Calculated properties

NaEuMo2O8 (space group I-4) / DFT-r2SCAN / band gap pressure coefficient 45.9 meV/GPa / calculated bandgap volume deformation potential α$_{V}$ -3.55 eV / calculated rate of change of the minimum vertical gap with the natural logarithm of volume -3.55 eV / volume scaling exponent of the magnetic moment 0.14 / incompressibility K 77.3 GPa
HfTi$_{2}$V (space group P4/mmm, no. 123) / DFT-r2SCAN / mean imaginary dielectric constant ε₂ due to interband transitions at wavelengths of 800 to 2500 nm 35
groatite (NaCaMn$_{2}$(HPO$_{4}$)$_{2}$(PO$_{4}$)) / r2SCAN+U and HSE06 / highest polar LO phonon frequency 2711 cm-1
K$_{3}$LiPa$_{2}$S$_{6}$ (space group C2/m, no. 12) / r2SCAN+rVV10 / number of 3p electrons per potassium atom in filled states 6.0 / normalized first moment of the occupied K 3p projected density of states about the VBM -14.74 eV / number of 6d electrons per protactinium atom in filled states 2.4 / number of 5f electrons per protactinium atom in filled states 1.8 / normalized first moment of the occupied Pa 5f projected density of states about the VBM -1.23 eV / number of 3p electrons per sulfur atom in filled states 4.8